Calculated properties

1. Pt₂Ni₈Si in C2/m: r2SCAN E_hull 45 meV/atom, cohesive energy of the solid 5.02 eV/atom, N(EF) 0.95 per eV per atom, γ_band 24.8 mJ/(mol K²), calculated density 11.69 g/cc, formation energy with SOC -0.177 eV/atom
2. PdNb₂ in P4/nmm: r2SCAN E_hull 12 meV/atom, cohesive energy of the solid 5.89 eV/atom, N(EF) 0.76 per eV per atom, γ_band 5.37 mJ/(mol K²), calculated density 9.52 g/cc
3. RuFeV₁₄ in P4/mmm: r2SCAN E_hull 14 meV/atom, cohesive energy of the solid 4.88 eV/atom, N(EF) 1.21 per eV per atom, γ_band 45.6 mJ/(mol K²), calculated density 6.94 g/cc
4. La2Ni3 in Immm: r2SCAN E_hull 2 meV/atom, cohesive energy of the solid 4.63 eV/atom, N(EF) 0.53 per eV per atom, γ_band 6.30 mJ/(mol K²), calculated density 7.94 g/cc